DFT results

Si<sub>2</sub>GeSn [Cm, no. 8] by GFN1-xTB (tight binding) → volume of the unit cell 591.6 Å³, number of formula units Z 6
Lu<sub>2</sub>MgTiO<sub>6</sub> [P2<sub>1</sub>/c, no. 14] by r2SCANh → conventional cell volume 217.6 Å³, number of atoms in the cell 20
Hf<sub>3</sub>V<sub>2</sub>C<sub>2</sub>N<sub>3</sub> [R3m, no. 160] by DFT (PBEsol) → unit cell volume (hexagonal axes, Z = 3) 316.1 Å³
BaAg2GeSeS3 [Cm] by SevenNet-l3i5 (machine-learned potential) → cell volume (16 atoms) 405.6 Å³, volume per atom 25.35 Å³
Ca6PN3 [R3] by r2SCAN+rVV10 → conventional cell volume (hexagonal axes, Z = 3) 588.3 Å³
K<sub>3</sub>BAs<sub>2</sub> [C2/c, no. 15] by r2SCAN+rVV10 → unit cell volume (Z = 4) 727.2 Å³
Sr<sub>2</sub>RuN<sub>2</sub> [I4/mmm, no. 139] by DFT-LDA → conventional cell volume (Z = 2) 179.7 Å³, volume per atom 17.97 Å³
LaZrBi [P4/nmm, no. 129] by r2SCAN meta-GGA → unit cell volume 177.3 Å³, number of formula units Z 2
Li<sub>6</sub>NAs [P-6m2, no. 187] by PET-OMat-S (machine-learned potential) → unit cell volume 100.4 Å³, number of formula units Z 1
HfSn<sub>2</sub>SiO<sub>8</sub> [Pmmn, no. 59] by SevenNet-0 (machine-learned potential) → cell volume V (Z = 2) 272.9 Å³
Ba<sub>2</sub>HfMnO<sub>6</sub> [Fm-3m, no. 225] by PET-OMat-S (machine-learned potential) (remark: not the ground state) → unit cell volume 539.4 Å³, number of atoms in the cell 40
B2 MgLi by DFT-LDA → volume of the conventional unit cell 37.69 Å³, number of atoms in the cell 2
Be<sub>3</sub>Ga<sub>8</sub>GeSi<sub>2</sub>B<sub>2</sub>As<sub>16</sub> [P-4, no. 81] by HSEsol → unit cell volume 629.1 Å³, number of formula units Z 1
HfZr<sub>3</sub>O<sub>8</sub> [C2/m, no. 12] by DFT (PBEsol) → unit cell volume 302.7 Å³, number of formula units Z 2
CsNdZnO<sub>3</sub> [P6<sub>3</sub>/mmc, no. 194] by r2SCAN meta-GGA → unit cell volume (12 atoms) 226.9 Å³
CuZnF4 [Cmmm] by DFT-LDA → unit cell volume (Z = 2) 130.3 Å³
Li2CaAg [Pnna] by r2SCAN meta-GGA → volume of the unit cell (Z = 4) 364.0 Å³, volume per atom 22.75 Å³
La<sub>2</sub>AgAl<sub>7</sub> [P-4m2, no. 115] by r2SCAN meta-GGA → cell volume V (Z = 1) 211.4 Å³, volume per atom 21.14 Å³
Co<sub>3</sub>NiSb<sub>12</sub> [R-3, no. 148] by DFT (PBE) → conventional cell volume (hexagonal axes, Z = 3) 1147 Å³
K<sub>2</sub>Al<sub>3</sub>Ga<sub>3</sub> [R3m, no. 160] by PET-MAD-S 1.6 (machine-learned potential) → cell volume V (hexagonal axes) 574.4 Å³, number of formula units Z 3
Sr<sub>4</sub>V<sub>2</sub>O<sub>4</sub>(Se<sub>2</sub>O<sub>5</sub>)(SeO<sub>3</sub>)<sub>4</sub> [Fdd2, no. 43] by AM05 → cell volume (Z = 8) 4110 Å³
scheelite-type potassium metaperiodate by r2SCAN+D4 → volume of the conventional unit cell 403.7 Å³, number of formula units Z 4, volume per atom 16.82 Å³
gallium orthovanadate [Pmn2<sub>1</sub>, no. 31] by r2SCAN+U → cell volume V (Z = 4) 242.2 Å³
TaSi [Cmmm, no. 65] by PET-OMat-S (machine-learned potential) → volume of the conventional unit cell 63.41 Å³, number of atoms in the cell 4